C3Si5 (R3m, rhombohedral) / MEAM (force field) (remark: doubtful: it relaxed to a cell whose proportions differ from the given one's by over 8%) / unit-cell volume (hexagonal axes): 301.6 Å³ / number of atoms in the cell: 24
Ni5As4 (Pmn21, orthorhombic) / r2SCAN+rVV10 / unit-cell volume: 488.5 Å³ / number of atoms in the cell: 36 / volume per atom: 13.57 Å³
indium(I) iodide (Cmcm, orthorhombic) / optB88-vdW / unit-cell volume: 303.8 Å³ / number of atoms in the cell: 8
Ba2UNiO6 (Fm-3m, cubic) / PBEsol / unit-cell volume: 561.7 Å³ / number of formula units Z: 4
MgZrCuRh (P-42m, tetragonal) / r2SCAN / unit-cell volume (16 atoms): 262.0 Å³
HfSnS2Se2 (Cm) / r2SCAN+rVV10 / unit-cell volume (Z = 2): 295.1 Å³
Rb2PdH6 (Fm-3m, cubic) / PET-OMAD-S (machine-learned potential) / unit-cell volume (36 atoms): 603.3 Å³ / volume per atom: 16.76 Å³
CuGa3P2S2 (P-4m2, tetragonal) / PBEsol / unit-cell volume (8 atoms): 153.6 Å³
Sr2IrSn8 (P4/mmm, tetragonal) / r2SCAN / unit-cell volume (Z = 1): 289.6 Å³ / volume per atom: 26.33 Å³
Ni4Ga2Ge5 (R3m, rhombohedral) / r2SCAN / unit-cell volume (hexagonal axes, Z = 3): 482.1 Å³ / volume per atom: 14.61 Å³
Hf2NbRu2Cu (P4mm, tetragonal) / PET-OMat-S (machine-learned potential) / unit-cell volume (6 atoms): 99.31 Å³ / volume per atom: 16.55 Å³
HfTiNi2W2 (Imm2, orthorhombic) / MS1 / unit-cell volume: 181.7 Å³ / number of formula units Z: 2
BaCuGe3 (I4mm) / HSE06 / unit-cell volume (10 atoms): 212.6 Å³
VCr3 (Fm-3m, cubic) / LDA / unit-cell volume: 179.0 Å³ / number of atoms in the cell: 16
Ta3WS6 (R3) / PET-OMat-S (machine-learned potential) / unit-cell volume (hexagonal axes): 535.1 Å³ / number of atoms in the cell: 30
A15 Mo3Ir / LDA / unit-cell volume: 118.0 Å³ / number of atoms in the cell: 8
LuMoN2 (R-3m, rhombohedral) / PBEsol / unit-cell volume (hexagonal axes): 133.2 Å³ / number of formula units Z: 3
CdGa3 (Cmmm, orthorhombic) / BEEF-vdW / unit-cell volume: 167.7 Å³ / number of atoms in the cell: 8
rhombohedral graphite (carbon) (R-3m, rhombohedral) / rev-vdW-DF2 / unit-cell volume (hexagonal axes): 52.21 Å³ / number of atoms in the cell: 6
SnSi2O6 (C2, monoclinic) / PET-OMAD-S (machine-learned potential) / unit-cell volume: 255.0 Å³ / number of atoms in the cell: 18
RbSrZnBr5 (C2/c, monoclinic) / r2SCAN+rVV10 / unit-cell volume (Z = 4): 1159 Å³
2-manganese tetraphosphide (P-1, triclinic) / r2SCAN / unit-cell volume (Z = 2): 145.5 Å³
cubic perovskite calcium zirconium oxide / PET-OMAD-S (machine-learned potential) / unit-cell volume (Z = 1): 68.68 Å³ / volume per atom: 13.74 Å³
defect chalcopyrite zinc aluminum selenide / HSE06 / unit-cell volume: 341.3 Å³ / number of atoms in the cell: 14 / volume per atom: 24.38 Å³
Ta (Im-3m) / optB88-vdW / unit-cell volume (2 atoms): 36.31 Å³ / volume per atom: 18.16 Å³
CaRuFeP2 (I-4m2, tetragonal) / MACE-MPA-0 (machine-learned potential) / unit-cell volume (Z = 2): 156.6 Å³ / volume per atom: 15.66 Å³
Sr3PbO (P63/mmc, hexagonal) / r2SCAN / unit-cell volume (Z = 2): 283.8 Å³ / volume per atom: 28.38 Å³
SnSb12O20 (I23, cubic) / r2SCAN / unit-cell volume: 1005 Å³ / number of atoms in the cell: 66 / volume per atom: 15.23 Å³
Rb2BaThSe4 (P2/m) / r2SCAN+D3(BJ)-ATM+SOC / unit-cell volume: 282.4 Å³ / number of atoms in the cell: 8
Ba3Zn6Si4TeO20 (C2/m) / r2SCAN / unit-cell volume: 901.0 Å³ / number of atoms in the cell: 68 / volume per atom: 13.25 Å³
La12Co5Au (C2/m, monoclinic) / r2SCAN / unit-cell volume (Z = 2): 1018 Å³
Cu2GeSe2Te (Imm2, orthorhombic) / optB88-vdW / unit-cell volume (12 atoms): 295.3 Å³